Simulation summary

Calculations on WTe2 [Pnma] with r²SCAN+D3(BJ) yield a cell volume V of 313.0 Å³ and a number of atoms in the cell of 12.

With r2SCAN, we obtain for Au6Ag [P4/mmm, #123] a cell volume V of 131.7 Å³ and a number of atoms in the cell of 7.